## CdNa2F4 in Pbam, orthorhombic
r2SCAN results
ΔE_hull: 15 meV/atom
cohesive energy: 3.70 eV per atom
density: 4.14 g/cc

## MoLaO4 in I41/a, tetragonal
r2SCAN+U results
ΔE_hull: 24 meV/atom
density: 5.81 g/cc